First-principles data

monoclinic lanthanum hafnate (La2Hf2O7) (#12) was studied in DFT (PBEsol), where its electron effective mass equals 0.52 mₑ.

Within r2SCAN with HSE06 band edges, V_{Ba} in low-temperature monoclinic barium bismuthate (#14) (under the most favorable growth conditions for the defect) is found to have a defect formation energy with E_F halfway between the VBM and CBM of 2.04 eV.

Within MS-PBEl, neutral v_{Se} (next to 2 Mo and 1 V) in a sheet of PtVMoSe6 (27-atom host supercell) is found to have an electron work function of 5.18 eV.

Within r2SCAN with spin–orbit coupling, p-type carriers in tetragonal Rb3ZnH5 (#140) is found to have a (PF/τ)_max (300 K) of 4.1 ×10¹⁰ W/(m K² s), a (PF/τ)_max (600 K) of 10 ×10¹⁰ W/(m K² s) and a (PF/τ)_max (900 K) of 15 ×10¹⁰ W/(m K² s).

The (10-10) surface of Fe5Si (P-3m1) (13.6 Å film) was studied in DFT (LDA), where its electron work function equals 4.22 eV.

tetragonal Zn2MgAl2 (#139) was studied in DFT (PBEsol), where its DOS within ~0.2 eV of E_F equals 0.284 states/eV per atom, its isotropically averaged Drude plasma energy equals 7.242 eV, its bare in-plane plasma frequency ω_p,ab equals 8.241 eV, its c-axis unscreened plasma energy equals 4.637 eV, its product of resistivity and electron mean free path, averaged over directions equals 11.25 10⁻¹⁶ Ω m² and its basal-plane ρλ equals 8.869 10⁻¹⁶ Ω m².

orthorhombic Cs2Ag2SnTe4 (#21) was studied in r2SCAN+rVV10, where its net magnetization equals 0.00 μ_B/atom.

Within hybrid DFT (HSE06), monoclinic Sr2SnPbSi (#6) (ε_biax = -2.4% in the (010) plane) is found to have a lowest zone-center optical phonon frequency (negative if imaginary) of 49.53 cm-1.